DFT results

SnTiO4 (space group I41md, no. 109) | MACE-MPA-0+D3(BJ) (machine-learned potential) | cell volume 274.6 Å³ | number of atoms in the cell 24
W2CdMgO6 (space group Pmn21, no. 31) | DFT-PBEsol | cell volume 216.4 Å³ | number of formula units Z 2 | volume per atom 10.82 Å³